DFT results

With r2SCAN+U, we obtain for monoclinic TlPbY15Ni15O56 (C2/m) a unit-cell volume (Z = 2) of 1920 Å³.

With r2SCAN, we obtain for rhombohedral LuCmO3 (R3c) a cell volume V (hexagonal axes) of 438.9 Å³, a number of atoms in the cell of 30 and a volume per atom of 14.63 Å³.